[r2SCAN+U] NiB4O7 (P6522): V/N = 7.6 Å³ per atom
[DFT-LDA] tetragonal LiAgCrO4 (#82), +1.2% [001] uniaxial strain: V/N = 13.6 Å³ per atom
[r2SCAN+rVV10] monoclinic Rb3PrTm2Se6 (#12) (remark: 4f levels left out): energy above the convex hull = 7 meV per atom, density ρ = 5.51 g cm⁻³
[hybrid DFT (HSE06)] melt-quenched amorphous Si0.44Ta0.29Mg0.27O1.875 (remark: a learned potential made the glass): computed band gap including tail states = 4.868 eV
[r2SCAN shifted to the HSE06 gap] monoclinic Li2GaAlSi2O8·2H2O (#4): n(589 nm) at 9° from c = 1.53, 589 nm index of refraction with vibration direction approximately normal to (100) = 1.53, b-axis refractive index at 589 nm = 1.55
[DFT (r2SCAN)] hexagonal V2RuN (#194): unscreened free-carrier plasma energy ħω_p = 4.55 eV, lowest principal unscreened plasma frequency = 4.21 eV, energy of the lowest-lying plasmon = 12.13 eV, localised surface plasmon Q factor (−ε_1/ε_2) for 633 nm light = 0.04, solar absorptance α_s (opaque) = 32 %, luminous transmittance of a 10 nm thick film = 9 %
[DFT (r2SCAN)] rhombohedral Ni3Ir2 (#166), (01-15) face, terminated by Ni3Ir2 over Ni3Ir2: average surface stress (f_xx + f_yy)/2 (positive in tension) = 3.1 N/m
[DFT (r2SCAN)] monoclinic La3Pd4Zn2 (#12): ρλ product along the least favorable axis = 25.5 ×10⁻¹⁶ Ω m²
[DFT (r2SCAN)] SrCo2Al9 (P6/mmm), dilute In solute (remark: it replaces Al; with a chemical potential of -0.35 eV for the replaced atom): enthalpy of dissolution of the solute from its elemental form = -0.01 eV
[SevenNet-l3i5 (machine-learned potential)] hexagonal ScBiIn2O6 (#187): arithmetic mean of the Voigt and Reuss shear moduli = 43.55 GPa, VRH-averaged elastic modulus E = 118.1 GPa, C11 = 204.9 GPa, C12 = 139.4 GPa, C13 = 99.80 GPa, C33 = 167.3 GPa
[HSE06 + spin-orbit coupling] rhombohedral Sr4HfO6 (#167), p-type carriers (remark: The holes are so heavy that they may hop rather than move in bands, which the calculation assumes): Seebeck coefficient (1e+18 cm⁻³ doping, 600 K) = 821 uV/K, Seebeck coefficient (1e+19 cm⁻³ doping, 600 K) = 622 uV/K, Seebeck coefficient (1e+20 cm⁻³ doping, 600 K) = 425 uV/K, Seebeck coefficient (1e+21 cm⁻³ doping, 600 K) = 233 uV/K
[hybrid DFT (HSE06)] amorphous SiO2, O vacancy, mean over sites (remark: this method missed its lab check; a learned potential made the glass; HSE06 spreads holes too much in silica; often inside a band): vertical (Franck–Condon) +1 → +2 transition level above the VBM = -0.15 eV, E_c − E_vert(+1→+2) = 7.64 eV, vertical (Franck–Condon) 0 → +1 transition level above the VBM = -0.11 eV, E_c − E_vert(0→+1) = 7.60 eV